Computed values

RhInGe (P-62m, hexagonal)
functional: DFT (r2SCAN)
resistivity × MFP, worst axis: 20.0 ×10⁻¹⁶ Ω m²

Tl₂PdSe₂ (Pbam, orthorhombic)
functional: r2SCAN+rVV10
elastic stiffness constant C11: 49.6 GPa
elastic stiffness constant C12: 38.3 GPa
elastic stiffness constant C13: 34.0 GPa
elastic stiffness constant C22: 45.9 GPa
elastic stiffness constant C23: 33.4 GPa
elastic stiffness constant C33: 92.9 GPa

wurtzite InSb
functional: r2SCAN+rVV10
DOS-weighted average of E − E_VBM over occupied Sb 5p states: -2.59 eV

IrRhAgGa (F-43m, cubic)
functional: PET-OMAD-S (machine-learned potential)
remark: without LO-TO splitting
ω_max(Γ): 226 cm⁻¹

T′-La2PdO4 (I4/mmm)
functional: DFT (r2SCAN)
B0: 139 GPa

B19 MoRh, +1% equibiaxial strain in (100)
functional: DFT (r2SCAN)
mean atomic volume: 14.7 Å³/atom

CuAu-type MgIn, (001) face, terminated by a half-occupied layer of In, with Mg beneath
functional: DFT (r2SCAN)
vacuum work function: 4.31 eV

Sr₃AsP (R3c, rhombohedral)
functional: DFT (r2SCAN)
total magnetic moment per atom: 0.00 μB/atom

RbLu2CuSe3S (Cmcm)
functional: r2SCAN shifted to the HSE06 gap
calculated onset–gap separation (E_onset − E_gap): 0.33 eV
direct absorption onset at α = 10 μm⁻¹: 3.51 eV
α_direct at λ = 589 nm: 0.012 per μm
η_max of an ideal 0.5 μm thick solar cell (direct transitions only): 11.4 %

Rb₃Al₂GaBi₃H₃ (R3, rhombohedral), uniaxial [1-100] strain of +3%
functional: DFT (PBEsol)
lowest zone-center optical phonon frequency (negative if imaginary): 45.97 cm⁻¹

Ag₈GeTe₆ (Pmn2₁, orthorhombic)
functional: r2SCAN+rVV10
splitting of the top two valence bands: 0.00 eV

Ba₂AuSn₃ (Fmmm, orthorhombic)
functional: DFT (r2SCAN)
interband contribution to ε2 at 0.5 eV: 28
interband contribution to ε2 at 0.75 eV: 22
interband contribution to ε2 at 1 eV: 18
interband contribution to ε2 at 1.25 eV: 16
interband contribution to ε2 at 1.5 eV: 21
interband contribution to ε2 at 2 eV: 16

RbTlAgBr6 (C2)
functional: r2SCAN+rVV10
DOS effective mass md* of the conduction band: 4.2 m_0
effective DOS Nc (T = 300 K): 2.1e+20 cm^-3
CB1–CB2 separation within the CBM spin channel: 0.99 eV
hole eff. mass: 7.1 m_0
DOS effective mass m*_DOS (holes): 7.1 m_0
effective density of states in the valence band at 300 K: 4.7e+20 cm^-3

ordered Hg₀.₂Zn₀.₈S₀.₂Te₀.₈ (I-4, tetragonal)
functional: hybrid DFT (HSE06)
calculated band gap: 1.73 eV

CeAc₂NiO₆ (C2/m, monoclinic)
functional: r2SCAN+U
distance to the convex hull: 92 meV atom⁻¹
ρ_calc: 8.41 g/cm^3

NbMo₅ (Cmmm, orthorhombic)
functional: SevenNet-l3i5 (machine-learned potential)
lowest zone-center optical phonon frequency (negative if imaginary): 100.4 cm⁻¹

ZnF₂(100) [P4₂/mnm] with a HfSiS(001) [P4/nmm] overlayer
functional: r2SCAN+rVV10
remark: this method failed a lab check: work of separation
ideal work of separation (W_sep): 0.661 J/m²

Sr₂SnO₄ (Cmce, orthorhombic), interstitial H
functional: r2SCAN, against HSE06's band edges
defect donor level below the conduction band edge: 0.95 eV
energy separation between the deepest defect level and the nearest band edge: 0.95 eV
EA − EV: 3.66 eV
E_f(H_i⁺) at the VBM referenced to H₂(g): -1.83 eV

Ba₂Cu₂STeSe (Cm, monoclinic), -1% equibiaxial strain in (001)
functional: DFT (PBEsol)
remark: without LO-TO splitting
ω_max(Γ): 280 cm⁻¹

CoNi2 (I4/mmm)
functional: DFT (r2SCAN)
electronic DOS at the Fermi energy: 0.76 per eV per atom

C₁₃H₁₀NO₂P (C2, monoclinic)
functional: r2SCAN+rVV10
splitting of the top two valence bands: 0.01 eV

ordered Mg₀.₂₅Hg₀.₇₅Se (I-42m, tetragonal)
functional: r2SCAN+rVV10
distance to the convex hull: 36 meV atom⁻¹
cohesive energy per atom: 2.38 eV atom⁻¹
ρ_calc: 6.93 g/cm^3
formation energy with SOC: -0.531 eV atom⁻¹

Cs₂Au₂SnS₄ (Fddd, orthorhombic), neutral interstitial H, supercell of 36 atoms
functional: DFT (PBEsol)
remark: doubtful: it relaxed to a cell whose proportions differ from the given one's by over 8%
net spin magnetic moment per cell: 0.998 Bohr magnetons
largest single-site spin moment (m_max): 0.161 Bohr magnetons

CaGa₂Sb₂O₇ (R32, rhombohedral)
functional: DFT (r2SCAN)
Fröhlich α (electrons): 4.79
electron polaron stabilization energy: 191 meV
effective LO phonon energy ħω_LO: 36 meV

VInF3 (C2/m), (110) surface, 11.1 Å film
functional: DFT (r2SCAN)
vacuum work function: 4.04 eV

K₃Y₂ScS₆ (C2/m, monoclinic), at a temperature of 600 K
functional: r2SCAN+rVV10
50% thermal conductivity accumulation frequency at 100 nm grain size: 71 cm⁻¹
90% thermal conductivity accumulation frequency at 100 nm grain size: 156 cm⁻¹

MgGaAlTe₂Se₂ (P1, triclinic)
functional: r2SCAN and r2SCAN+rVV10
largest electro-optic tensor element rij: 6.61 pm/V
largest EO figure of merit n³r: 110 pm/V
maximum electro-optic figure of merit n³r/ε (ε along the field): 12.2 pm/V

Co₂B (I4/mcm, tetragonal), As substitutional on Co, 1 out of 16
functional: PBEsol+DMFT
highest long-lived on-site d-electron moment in the paramagnetic (PM) phase: 0.510 Bohr magnetons
largest instantaneous d-electron local moment: 1.513 Bohr magnetons

CsPd2F5 (Imma)
functional: DFT (r2SCAN)
√⟨u²⟩ per Cartesian component for Cs at 0 K: 0.050 angstrom
√⟨u²⟩ per Cartesian component for Pd at 0 K: 0.039 angstrom
√⟨u²⟩ per Cartesian component for F at 0 K: 0.070 angstrom

GaAs, Te substitutional on As next to an As-site vacancy
functional: hybrid DFT (HSE06)
remark: Te_As–v_As can rearrange into a lower defect; shallow levels aren't counted
maximum stable charge: 2 e

Y₅Pd₂As (I4/mcm, tetragonal)
functional: DFT (r2SCAN)
ε1 at 633 nm: -4.7
ε2 at 633 nm: 13

Sr2In2O5 (C2/m)
functional: GW (G0W0 from r2SCAN)
calculated band gap: 3.46 eV